DFT results

We ran r2SCAN on monoclinic GaCr3Se5 [C2/m, #12] and found that its nearest-neighbour bond length d(Cr–Se) is 2.48 Å and its nearest-neighbour bond length d(Ga–Se) is 2.91 Å.
When hexagonal SrLa2In6 [P6/mmm, #191] is calculated with r2SCAN, the ε′(633 nm) is -5.7 and the imaginary relative permittivity (2nk) at 633 nm is 18.
We ran PBEsol on BaSrAu2Sn [C2] and found that its density of states N(E) averaged over approximately EF ± 0.4 eV is 0.397 states/eV per atom, its ω_max(Γ) of the simulation cell is 126.0 1/cm and its formation energy referenced to the Immm phases of Ba2Au2Sn and Sr2Au2Sn is 8.219 meV/atom.
When monoclinic Ag2SnSeS2 [Cc, #9] is calculated with an optimally tuned hybrid (PBE-based), the optimally tuned short-range exact-exchange fraction is 27.8 % and the Wannier function spread (tuning orbital) is 2.15 Å².
We ran PBEsol on Mg2SSe [I-42d] (-3% biaxial strain in the (001) plane) and found that its lowest zone-center optical phonon frequency (negative if imaginary) is 77.46 1/cm, its average κL at room temperature is 9.476 W/(m·K), its phonon thermal conductivity κph in the plane normal to c at room temperature is 9.441 W/(m·K), its lattice thermal conductivity parallel to c (300 K) is 9.547 W/(m·K) and its Tr(κL)/3 at room temperature with zero isotopic mass variance is 9.853 W/(m·K).
When orthorhombic Sr6Ag5Ga [Immm, #71] is calculated with r2SCAN, the volume is 29.6 Å3/atom.
We ran r2SCAN on orthorhombic SmFe10Al2 [Immm, #71] and found that its formation energy is -0.08 eV per atom.
When monoclinic Zr2Pd3Au4 [C2/m, #12] is calculated with r2SCAN, the modulus of rigidity (G) is 52.8 GPa, the Young modulus is 144 GPa, the ν is 0.36, the ρ is 13.9 g/cm3, the hydrostatic bulk modulus is 169 GPa and the universal elastic anisotropy index is 0.65.
When Co2Pt [P-3m1] is calculated with PET-OMat-S (machine-learned potential), the single-crystal elastic constant C44 is 82.16 GPa, the Voigt-Reuss-Hill Poisson ratio ν_VRH is 0.292, the polycrystalline longitudinal elastic wave velocity vl is 5.047 km/s, the S-wave velocity of the polycrystalline material is 2.734 km/s and the θD from elastic constants is 388.4 K.
We ran r²SCAN+rVV10 on wurtzite CdSe and found that its specific heat c at room temperature is 0.252 J/g·K.
When tetragonal CaY3Pd12 [P4/mmm, #123] is calculated with r2SCAN, the plasma energy ħω_p is 4.13 eV, the RMS Fermi velocity is 4.72 ×10⁵ m/s, the ρλ is 16.5 ×10⁻¹⁶ Ω m², the minimum plasma frequency is 3.91 eV, the Drude plasma energy (maximum over directions) is 4.23 eV and the best-axis ρλ is 15.0 ×10⁻¹⁶ Ω m².
We ran HSE06 on orthorhombic Y2CrRuO7 [Imma, #74] and found that its max. abs. magnetic moment per Cr atom (within atomic spheres) is 2.42 Bohr magnetons, its max. abs. magnetic moment per Ru atom (within atomic spheres) is 1.66 Bohr magnetons and its max. abs. magnetic moment per O atom (within atomic spheres) is 0.13 Bohr magnetons.
When trigonal Pd2In3 [P-3m1, #164] (T = 300 K) is calculated with r2SCAN, the third-order anharmonic force in classically sampled thermal configurations as a percent of the harmonic force is 22, the percentage share of four-phonon interactions in the scattering of heat-conducting phonons is 9 and the 100 × κC/(κP + κC) is 6.
We ran r²SCAN+U+rVV10 on the (010) facet of triclinic LaNi4(AsO3)(AsO5)(AsO4) [P1, #1] (remark: may be polar) and found that its surface energy γ is 0.95 J m-2.
When ScZnAg2 [P4mm] (on the lattice of ScAuAg2) is calculated with r2SCAN, the density of states N(E) averaged over approximately EF ± 0.2 eV is 0.587 states/eV per atom, the mean Fermi velocity ⟨vF⟩ is 4.363 10⁵ m/s, the intraband plasma frequency ωp (isotropic average) is 4.672 eV, the bare in-plane plasma frequency ωp,ab is 4.599 eV, the c-axis Drude plasma frequency is 4.815 eV and the directionally averaged resistivity–mean free path product is 11.92 10⁻¹⁶ Ω m².
When rhombohedral NaBi2FeO6 [R3, #146] is calculated with HSE06, the calculated min. direct gap is 1.74 eV and the calculated band gap in the presence of spin-orbit coupling is 1.55 eV.
When tetragonal SrIrPdSn2 [P4/nmm, #129] is calculated with r2SCAN, the single-crystal elastic constant C11 is 146 GPa, the single-crystal elastic constant C12 is 60.3 GPa, the single-crystal elastic constant C13 is 75.4 GPa, the single-crystal elastic constant C33 is 138 GPa, the single-crystal elastic constant C44 is 38.3 GPa and the single-crystal elastic constant C66 is 47.0 GPa.
We ran r²SCAN + SOC on electrons in the conduction band of rhombohedral CsBe2(BO3)F2 [R32, #155] and found that its (S²σ/τ)_max at room temperature is 3.0 ×10¹⁰ W/(m K² s), its (S²σ/τ)_max at T = 600 K is 8.3 ×10¹⁰ W/(m K² s) and its (S²σ/τ)_max at T = 900 K is 15 ×10¹⁰ W/(m K² s).
We ran r2SCAN on NaPrO2 [I41/amd] and found that its nearest-neighbour bond length d(Na–O) is 2.42 Å and its nearest-neighbour bond length d(Pr–O) is 2.42 Å.
When TiGe3O8 [C2/m] is calculated with r2SCAN, the calculated minimum direct band gap is 2.420 eV.
When Ag2CoPdF6 [P-1] is calculated with r²SCAN+U, the Vzz(Ag) is -5.93 ×10²¹ V/m², the silver electric field gradient (EFG) asymmetry parameter is 0.25, the Vzz(Co) is 8.65 ×10²¹ V/m², the cobalt electric field gradient (EFG) asymmetry parameter is 0.84, the Co quadrupolar coupling magnitude is 87.8 MHz and the highest Co NQR frequency is 17.4 MHz.
When monoclinic K2NaPmBr6 [P2_1/c, #14] is calculated with r²SCAN+rVV10, the me*[010] is 7.5 m₀, the electron m* (∥ a) is 8.8 m₀ and the effective electron mass along c* is 13 m₀.
We ran r²SCAN+rVV10 on the CuZn(110)/YAlO3(100) interface and found that its interfacial distance is 2.16 Å.
We ran r²SCAN+U on trigonal FeGaTeO6 [P-31c, #163] (T = 300 K) and found that its third-order anharmonic force in classically sampled thermal configurations as a percent of the harmonic force is 12, its percentage share of four-phonon interactions in the scattering of heat-conducting phonons is 3 and its 100 × κC/(κP + κC) is 4.